DFT results

[hybrid DFT (HSE06)] orthorhombic Sr2Sc2Ag2Te3Se3 (Amm2, no. 38) (remark: doubtful: it includes the strain energy of another functional's geometry): formation energy referenced to the Cmcm phases of SrScAgTe3 and SrScAgSe3 = 16.31 meV/atom